zinc-blende ZnTe, interstitial silicon (Si(i)) diffusion, charge state 0; HSE06 (remark: this method missed its lab check); migration barrier (in all three dimensions) 0.63 eV
bixbyite In2O3, interstitial tantalum (Ta(i)) diffusion, charge state +5; RPA+ on r²SCAN's orbitals (remark: In r2SCAN a form with the displaced host atom further from the guest, or the host further rearranged, lies up to 1.2 eV below the lowest compact form; this method missed its lab check); migration barrier (in all three dimensions) 1.62 eV
Si, Zn migration by the interstitial mechanism, diamond-cubic, charge 0; CCSD(T) embedded in RPA+ (remark: HSE06's gap at that k-point is only 0.18 eV in one structure, and the RPA is unsure at small gaps; The program warned of excitonic_instability and gap_may_close; The program warned of embedding_orbital_count_uncertain, excitonic_instability and gap_may_close); migration barrier (in all three dimensions) 0.96 eV
ordered Ga0.25Al0.75As (P-43m), interstitial aluminum (Al(i)) diffusion, ion charge: 3, path: the easiest; HSE06 on a learned potential's paths; migration barrier 1.15 eV
Bi2CuO4 (P4/ncc), O migration by the vacancy mechanism, charge: -2, path: the easiest; HSE06 on a learned potential's paths; migration barrier 0.63 eV
Ca2MnO4 (I41/acd), interstitial calcium (Ca(i)) diffusion, ion charge: 2, path: the easiest; r²SCAN+U on a learned potential's paths; migration barrier 0.36 eV
zinc-blende CdTe (F-43m), vacancy-assisted diffusion of substitutional calcium on cadmium sites, charge state -2; r²SCAN; migration barrier (in all three dimensions) 1.06 eV; top of the highest hop in which the guest moves 0.28 eV
Y2O3, Y migration by the vacancy mechanism, bixbyite, charge -3; r²SCAN (remark: not checked against measurements); migration barrier (one hop, over the shortest distance, 3.52 Å) 3.00 eV
zircon-type HfSiO4, interstitial helium (He(i)) diffusion, charge state 0; HSE06 (remark: this method missed its lab check); migration barrier (along [0 0 1]) 0.05 eV
rutile GeO2, germanium vacancy hopping, charge state -4; CCSD(T) embedded in RPA+ (remark: not checked against measurements); migration barrier (one hop, over the shortest distance, 2.87 Å) 2.04 eV
diamond-cubic C (Fd-3m), interstitial silicon (Si(i)) diffusion, charge state 0, unpaired electrons: 2; HSE06 (remark: If the spin changes on the way, to 0 unpaired electrons, the barrier in r2SCAN could be as low as 4.75 eV; If the spin changes on the way, to 0 unpaired electrons, the barrier in HSE06 could be as low as 4.83 eV, or lower if opposite spins part); migration barrier (in all three dimensions) 6.77 eV
3C-SiC, interstitial magnesium (Mg(i)) diffusion, charge state +2; RPA+ on HSE06's orbitals (remark: this method missed its lab check); migration barrier (in all three dimensions) 2.64 eV
GaAs, P migration by the vacancy mechanism, zinc-blende, on As's site, paired with a vacancy of As, charge +1; RPA+ on r²SCAN's orbitals (remark: this method missed its lab check); migration barrier (in all three dimensions) 2.57 eV
wurtzite GaN, vacancy-assisted diffusion of substitutional arsenic on nitrogen sites, charge state +1; RPA+ on HSE06's orbitals (remark: The program warned of gap_may_close; this method missed its lab check); migration barrier (in all three dimensions) 4.50 eV
ordered zinc-blende Si0.5Ge0.5 (F-43m), interstitial fluorine (F(i)) diffusion, charge state -1; r²SCAN; migration barrier (in all three dimensions) 0.91 eV
zinc-blende InP, interstitial ruthenium (Ru(i)) diffusion, charge state +1, unpaired electrons: 3; RPA+ on HSE06's orbitals (remark: The search reached its limit of time before it had tried every likely hop, so a lower path is likelier than usual); migration barrier (in all three dimensions) 0.57 eV
bulk 2H-WSe2 (P63/mmc), interstitial potassium (K(i)) diffusion, charge state +1; r²SCAN (remark: r2SCAN's barrier changed by -0.31 eV from the smaller supercell to the larger, so it may not be converged in the cell's size); migration barrier (within the (0 0 1) plane) 1.47 eV
BN, W migration by the interstitial mechanism, zinc-blende, charge +2; CCSD(T) embedded in RPA+ (remark: r2SCAN's value in the smaller cell, where this and the later corrections are taken, differs from the larger cell's by 0.29 eV; this method missed its lab check); migration barrier (in all three dimensions) 2.10 eV
β-Si3N4, interstitial potassium (K(i)) diffusion, charge state +1; CCSD(T) embedded in RPA+ (remark: this method missed its lab check); migration barrier (along [0 0 1]) 0.10 eV
fcc Cu (Fm-3m), vacancy-assisted diffusion of substitutional tungsten on copper sites; r²SCAN; migration barrier (in all three dimensions) 1.16 eV; top of the highest hop in which the guest moves 1.16 eV; activation energy of diffusion 2.31 eV; vacancy formation energy 1.18 eV; solute-vacancy binding energy (positive if they attract) 0.03 eV; vs experiment: Cu (Fm-3m): activation energy of diffusion = 226 kJ/mol, or 2.34 eV (for W)
ordered Ba0.875Sr0.125TiO3 (I4mm), barium vacancy hopping, ion charge: 2, path: the easiest; r²SCAN on a learned potential's paths; migration barrier 4.30 eV
zinc-blende GaSb, interstitial nitrogen (N(i)) diffusion, charge state -1; r²SCAN (remark: r2SCAN's barrier changed by -0.35 eV from the smaller supercell to the larger, so it may not be converged in the cell's size; The final single points moved r2SCAN's barrier by +0.31 eV, so it depends on the k-points, or on which electronic state a run finds); migration barrier (in all three dimensions) 1.14 eV
wurtzite ZnO (P63mc), vacancy-assisted diffusion of substitutional gallium on zinc sites, charge state -1; r²SCAN; migration barrier (within the (0 0 1) plane) 1.45 eV; top of the highest hop in which the guest moves 1.45 eV; upper bound on the migration barrier (in all three dimensions) 1.86 eV
polar orthorhombic HfO2, interstitial calcium (Ca(i)) diffusion, charge state +2; HSE06 (remark: r2SCAN's barrier changed by +0.47 eV from the smaller supercell to the larger, so it may not be converged in the cell's size; r2SCAN's value in the smaller cell, where this and the later corrections are taken, differs from the larger cell's by 0.48 eV; this method missed its lab check); migration barrier (along [0 0 1]) 2.18 eV
zinc-blende GaP, interstitial palladium (Pd(i)) diffusion, charge state 0; CCSD(T) embedded in RPA+ (remark: The region's orbitals weren't clearly set apart from the rest in both structures, so the two regions may not be alike); migration barrier (in all three dimensions) 0.58 eV
fluorite-type CoSi2 (Fm-3m), vacancy-assisted diffusion of substitutional platinum on cobalt sites; r²SCAN; migration barrier (in all three dimensions) 2.98 eV
anatase TiO2 (I41/amd), vacancy-assisted diffusion of substitutional gallium on titanium sites, charge state -5; HSE06 (remark: The guest and the vacancy have formal charges of one sign, so they may repel, and be kept together only by the definition); migration barrier (along [0 1 0]) 2.12 eV; top of the highest hop in which the guest moves 2.00 eV
fluorite-type CaF2 (Fm-3m), vacancy-assisted diffusion of substitutional beryllium on calcium sites, charge state -2; HSE06; migration barrier (in all three dimensions) 1.65 eV; top of the highest hop in which the guest moves 0.90 eV
ordered ferroelectric Hf0.5Zr0.5O2, interstitial hydrogen (H(i)) diffusion, charge state -1; HSE06 (remark: this method missed its lab check); migration barrier (along [0 0 1]) 0.81 eV
ordered zinc-blende In0.5Ga0.5As (P-4m2), interstitial chlorine (Cl(i)) diffusion, charge state -1; HSE06 (remark: The lowest form's or the saddle's largest moves, in the smaller cell and then in HSE06, add up to over 0.8 Å, so HSE06's value is less sure); migration barrier (within the (0 0 1) plane) 0.51 eV